DFT results

We ran PBE+U on GdPtGe3 in Cmmm and found that its magnetic moment is 0.00 μB/formula unit.
When AgI (silver iodide) in P-3m1 is calculated with r2SCAN+D4, the magnetic moment is 0.00 μB/formula unit.
We ran TASK on FeMn3Pd3 in P1 and found that its magnetic moment is 0.00 μB/formula unit.
When K2Co2Nb4O13 in C2/m is calculated with DFT-r2SCAN (remark: another spin order may be lower), the magnetic moment is 6.01 μB/formula unit.
When Ba2SrSnN in Imma is calculated with r2SCAN+rVV10 (remark: the magnetic order is undecided), the magnetic moment is 0.86 μB/formula unit.
We ran DFT-r2SCAN on Th3AsSe2 in Immm and found that its magnetic moment is 0.00 μB/formula unit.
We ran DFT-r2SCAN on Ni4BeB4 in C2/c and found that its magnetic moment is 0.00 μB/formula unit.
We ran r2SCAN+D4 on Li2Y2HgTeSe4 in R3m and found that its magnetic moment is 0.00 μB/formula unit.
We ran DFT (LDA) on Co6PdRu in Pmm2 (remark: another spin order may be lower) and found that its magnetic moment is 9.14 μB/formula unit.
When RbAg5Cl8 in P-1 is calculated with r2SCAN+rVV10, the magnetic moment is 0.00 μB/formula unit.
When KTmS2 in R-3m is calculated with PBEsol+SOC (remark: other calculations of this phase find no net moment), the magnetic moment is 1.76 μB/formula unit.
We ran DFT-PBEsol on YMg2 in I4/mmm and found that its magnetic moment is 0.00 μB/formula unit.
We ran DFT-PBE on Co2PtNi4 in C2/m (remark: another spin order may be lower) and found that its magnetic moment is 6.32 μB/formula unit.
We ran DFT-r2SCAN on V2GaN in R3m and found that its magnetic moment is 0.00 μB/formula unit.
When K3V5O14 (potassium pentavanadate) in P31m is calculated with DFT-r2SCAN, the magnetic moment is 0.00 μB/formula unit.
When LaGe2 (lanthanum digermanide) in Fd-3m is calculated with DFT-PBE, the magnetic moment is 0.00 μB/formula unit.
We ran DFT (LDA) on CrPt9Au2 in P4/mmm (remark: another spin order may be lower) and found that its magnetic moment is 2.47 μB/formula unit.
We ran r2SCAN+U+rVV10 on CaCrB2O5 in P-1 and found that its magnetic moment is 0.00 μB/formula unit.
We ran DFT-r2SCAN on NaMo2SbO8 in C2 and found that its magnetic moment is 0.00 μB/formula unit.
When Zn9O8F2 in P-4m2 is calculated with DFT-r2SCAN, the magnetic moment is 0.00 μB/formula unit.
When Ac2MgZrTe6 in P2_1/c is calculated with r2SCAN+rVV10, the magnetic moment is 0.00 μB/formula unit.
We ran DFT (LDA) on perovskite RbMnF3 in Pm-3m (remark: in its own antiferromagnetic order) and found that its magnetic moment is 0.00 μB/formula unit.
When Ni4Zn3As in Im-3m is calculated with DFT-r2SCAN, the magnetic moment is 0.00 μB/formula unit.
When RaUBr6 in Cc is calculated with r2SCAN+rVV10, the magnetic moment is 2.0 μB/formula unit.
We ran r2SCAN+rVV10 on Nb2Te5 in P21/m and found that its magnetic moment is 0.00 μB/formula unit.
We ran DFT-HSE06 on Mg7Co2O9 in Cmmm and found that its magnetic moment is 0.00 μB/formula unit.
When C6H8N2NiO4S in Cmcm is calculated with r2SCAN+rVV10, the magnetic moment is 0.00 μB/formula unit.
We ran DFT-r2SCAN on Ba4ZnO in Cmcm and found that its magnetic moment is 0.00 μB/formula unit.
We ran r2SCAN+rVV10 on AuNp2I8 in P-1 and found that its magnetic moment is 7.00 μB/formula unit.
When Cs2Ag2CrTe4 in C2/m is calculated with HSE12s (remark: another spin order may be lower), the magnetic moment is 2.56 μB/formula unit.
We ran r2SCAN+U+rVV10 on KMn2Cl6 in I-42m and found that its magnetic moment is 9.0 μB/formula unit.
When NiInTiSe3 in P2_1/m is calculated with DFT-r2SCAN, the magnetic moment is 0.00 μB/formula unit.